Calculated properties

Q: What does r2SCAN give for Ba₃Sr₆Ag [P2₁/m]?
A: The magnetic moment per formula unit is 0.00 μB.

Q: What does r²SCAN0 give for Li2MgF4 [P4122]?
A: The magnetic moment is 0.00 μB/formula unit.

Q: What does HSE06 give for wurtzite boron phosphide?
A: The net magnetic moment is 0.00 μB/formula unit.

Task: estimate the r2SCAN result for Mg2C3 [C2/m].
Answer: total magnetic moment per formula unit 0.00 μB

Task: estimate the r2SCAN result for Ca2GdAs2 [R-3m].
Answer: magnetic moment 0.00 μB per formula unit

Task: estimate the r2SCAN result for WCu [P-1].
Answer: total spin moment per formula unit 0.00 μB

Task: estimate the r2SCAN result for FeCo₈ [I4/mmm].
Answer: magnetic moment 17.49 μB per formula unit

Task: estimate the r2SCAN result for RaNi2P4 [Immm].
Answer: total magnetization per formula unit 0.00 μ_B

Q: What does r2SCAN give for beta-Ge3N4 [P63/m]?
A: The total spin moment is 0.00 μB per formula unit.

Task: estimate the r2SCAN result for Ti₂MoCo [P4/mmm].
Answer: net magnetic moment 0.48 μB per formula unit

Task: estimate the r2SCAN result for Ti₅Pd₄Cu [Pmmm].
Answer: total spin moment per formula unit 0.00 μB

Q: What does AM05+SOC give for TiMn₄In [F-43m] (remark: doubtful; another spin order may be lower)?
A: The total spin moment per formula unit is 8.96 μB.

Q: What does r²SCAN+rVV10 give for BiPdCl6 [C2/m]?
A: The total magnetic moment per formula unit is 0.00 μB.

Task: estimate the PBEsol result for TiVO₄ [P2₁2₁2₁].
Answer: magnetic moment per formula unit 1.00 μB

Q: What does r2SCAN give for Am₂O₂(CN₂) [P-3m1]?
A: The magnetic moment per formula unit is 0.00 μB.

Task: estimate the optB86b-vdW result for Ba₃RhO₆ [C2/m] (remark: not the ground state).
Answer: total magnetization per formula unit 2.98 μ_B